Simulation summary

formula, space group, system, functional, result, lab value
Co6Ge2B, Amm2, -, r2SCAN meta-GGA, Ge-site Vzz 8.38 ×10²¹ V/m²; Ge-site field-gradient asymmetry parameter 0.43; Ge quadrupolar coupling magnitude 39.7 MHz; frequency of the uppermost Ge NQR line 6.52 MHz; B-site Vzz -0.24 ×10²¹ V/m²; B-site field-gradient asymmetry parameter 0.68, -
BaSrIn4O8, Pm, -, DFT (PBEsol), hole conductivity effective mass (directional harmonic mean) 1.447 m₀, -
chalcopyrite MnGeAs2, -, -, r2SCAN+D3, average volume per atom 23.0 Å³ per atom, -
BiNbO4, Pbcn, -, G0W0 with spin-orbit coupling, calculated band gap 3.61 eV, BiNbO4 (phase not stated): band gap 2.6 eV
C2H5N9O, P21/c, -, r2SCAN+rVV10, CBM effective mass 9.20 m₀, -
Sr2MnWO6(001) surface, P21/c, terminated by half a layer of Sr over O, r2SCAN+U, surface formation energy 1.27 J/m2, -
BaTa3Se6, P-62m, -, r2SCAN+rVV10, formation energy from the elements -1.25 eV atom⁻¹, -
CuZn, Pnma, -, r2SCAN meta-GGA, "Drude plasma energy ħΩ_p 8.86 eV; root-mean-square Fermi velocity 11.5 ×10⁵ m/s; bulk resistivity × electron mean free path 7.58 ×10⁻¹⁶ Ω m²; ωp,min 8.37 eV; maximum Drude plasma frequency 9.64 eV; ρ × λ (best axis) 6.86 ×10⁻¹⁶ Ω m²", -